DFT results

single-layer phosphorene contacted by RhTe2 by r²SCAN+rVV10 => ideal work of separation (unrelaxed) 0.335 J/m^2, out-of-plane spacing between the 2D layer and the electrode 3.406 angstrom, WF of the contact 5.159 eV, vacuum level change (sheet-covered minus bare surface) -0.103 eV